Calculated properties

| Formula | Space group | System | Method | Result | measured |
|---|---|---|---|---|---|
| S phase (Al₂CuMg) | - | - | r2SCAN meta-GGA | isochoric heat capacity CV at T = 50 K 15.6 J/(mol K); isochoric heat capacity CV at T = 100 K 49.6 J/(mol K); isochoric heat capacity CV at T = 200 K 81.2 J/(mol K); isochoric heat capacity CV at T = 298 K 90.4 J/(mol K); isochoric heat capacity CV at T = 600 K 97.2 J/(mol K); isochoric heat capacity CV at T = 1000 K 98.8 J/(mol K) | - |
| BiFeSbSc₃Ti₃ | #174 | - | PBEsol+DMFT | γ 56.988 mJ/(mol K²) | - |
| ordered Ge₀.₂₅Si₀.₇₅ | #63 | - | PET-OMAD-S (machine-learned potential) | lowest optical-branch frequency at the BZ center (negative for an imaginary mode) 71.37 cm^-1; isotropically averaged linear thermal expansion coefficient (TEC) at 300 K 2.690 10⁻⁶/K; mean Gruneisen parameter ⟨γ⟩ (300 K) 0.396; CP(T = 300 K) 20.87 J/(mol K); S(298.15 K) 23.17 J/(mol K) | - |
| calcium palladium bismuth arsenide (Ca₃Pd₄Bi₂As₂) | #164 | - | r2SCAN meta-GGA | ΔE_hull 76 meV atom⁻¹; E_coh 3.77 eV per atom; N(EF) 0.26 per eV per atom; band-structure Sommerfeld coefficient γ_band 6.7 mJ/(mol K²); density 7.67 g/cm3; heat of formation with spin-orbit effects included -0.766 eV per atom | - |
| intermetallic Rh₂Cu₃Zn₃ | #47 | - | r2SCAN meta-GGA | ΔE_hull 9 meV atom⁻¹; E_coh 3.66 eV per atom; N(EF) 0.26 per eV per atom; band-structure Sommerfeld coefficient γ_band 4.96 mJ/(mol K²); density 9.69 g/cm3 | - |
| AlC₂Hf₃ MAX phase | #194 | - | r2SCAN meta-GGA | ΔE_hull 0.0 meV atom⁻¹; E_coh 7.22 eV per atom; N(EF) 0.22 per eV per atom; band-structure Sommerfeld coefficient γ_band 3.12 mJ/(mol K²); density 10.65 g/cm3; heat of formation with spin-orbit effects included -0.900 eV per atom | density 10.65 g/cm³ (theoretical density from lattice parameters) |
| ordered CoAlSi₀.₂₅Ge₀.₇₅ | #107 | - | PBEsol+DMFT | γ 5.670 mJ/(mol K²) | - |
| intermetallic Ti₂VPd₈ | #12 | - | r2SCAN meta-GGA | ΔE_hull 82 meV atom⁻¹; E_coh 4.74 eV per atom; N(EF) 0.57 per eV per atom; band-structure Sommerfeld coefficient γ_band 14.7 mJ/(mol K²); density 10.09 g/cm3 | - |
| In₈S₇Se₁₅W₇ | #146 | - | r²SCAN+rVV10, harmonic, at constant volume | lattice specific heat at 298 K in the harmonic approximation (r2SCAN) 847 J/(mol K) | - |
| intermetallic MnCo₃ | #194 | - | PBEsol+DMFT | γ 36.936 mJ/(mol K²) | - |
| CaPdNiP2 | I-4m2 | +1.2% uniaxial strain along [001] | PBEsol+DMFT | γ 6.095 mJ/(mol K²) | - |
| AgS₇SiSm₃ | #173 | - | r2SCAN meta-GGA | isochoric heat capacity CV at T = 50 K 76 J/(mol K); isochoric heat capacity CV at T = 100 K 163 J/(mol K); isochoric heat capacity CV at T = 200 K 241 J/(mol K); isochoric heat capacity CV at T = 298 K 269 J/(mol K); isochoric heat capacity CV at T = 600 K 290 J/(mol K); isochoric heat capacity CV at T = 1000 K 296 J/(mol K) | - |
| intermetallic CaCu₄Al₂ | #139 | - | r2SCAN meta-GGA | ΔE_hull 30 meV atom⁻¹; E_coh 3.80 eV per atom; N(EF) 0.30 per eV per atom; band-structure Sommerfeld coefficient γ_band 4.90 mJ/(mol K²); density 5.55 g/cm3 | - |
| intermetallic CrFe₃Rh₆ | #11 | - | r2SCAN meta-GGA | ΔE_hull 93 meV atom⁻¹; E_coh 5.12 eV per atom; N(EF) 0.75 per eV per atom; band-structure Sommerfeld coefficient γ_band 17.7 mJ/(mol K²); density 10.33 g/cm3 | - |
| Cd₂P₂Se₆ (cadmium phosphorus triselenide) | #148 | - | r²SCAN+rVV10 | isochoric heat capacity CV at T = 50 K 96 J/(mol K); isochoric heat capacity CV at T = 100 K 163 J/(mol K); isochoric heat capacity CV at T = 200 K 212 J/(mol K); isochoric heat capacity CV at T = 298 K 229 J/(mol K); isochoric heat capacity CV at T = 600 K 244 J/(mol K); isochoric heat capacity CV at T = 1000 K 247 J/(mol K) | - |
| GeMoO₂ | #166 | - | PBEsol+DMFT | γ 3.308 mJ/(mol K²) | - |